Simulation summary

r2SCAN gives hexagonal In5 Sb1 (P-62m) a g(E_F) of 0.53 per eV per atom.

r2SCAN predicts that tetragonal In5 Mn1 (I4/mcm) has a g(E_F) of 0.47 per eV per atom.

r2SCAN predicts that tetragonal Ba1 In2 Mg6 (P4/mmm) has a g(E_F) of 0.36 per eV per atom.

r2SCAN gives La6Mg5Ag (Cmmm) a g(E_F) of 0.92 per eV per atom.

r²SCAN+rVV10 gives monoclinic In1 Sb2 Te1 (C2/m) a g(E_F) of 0.36 per eV per atom.

r2SCAN predicts that orthorhombic B4 Gd1 Re1 (Pbam) has a g(E_F) of 0.25 per eV per atom.

r2SCAN gives orthorhombic Ga2 Mg3 Pd3 (Cmcm) a g(E_F) of 0.31 per eV per atom.

r2SCAN gives PdPt2Sn6 (P-3m1) a g(E_F) of 0.28 per eV per atom.

r2SCAN predicts that cubic Cu4 Pd1 Pt1 (F-43m) has a g(E_F) of 0.31 per eV per atom.

r2SCAN gives GdOsIrSi2 (I-4m2) a g(E_F) of 0.31 per eV per atom.

r2SCAN predicts that tetragonal Au1 Ni2 Pt1 (P4/mmm) has a g(E_F) of 0.96 per eV per atom.

r2SCAN gives orthorhombic Rh2 Sc7 Se2 (Imm2) a g(E_F) of 0.66 per eV per atom.

r2SCAN predicts that hexagonal Al1 Ru3 Sc2 (P63/mmc) has a g(E_F) of 0.65 per eV per atom.

r2SCAN gives tetragonal Cr2 Ir1 Ni1 (P4/mmm) a g(E_F) of 0.72 per eV per atom.

r2SCAN gives cubic Au1 N1 Y3 (Pm-3m) a g(E_F) of 0.85 per eV per atom.

r2SCAN predicts that Ca3Cu2Au9 (Immm) has a g(E_F) of 0.23 per eV per atom.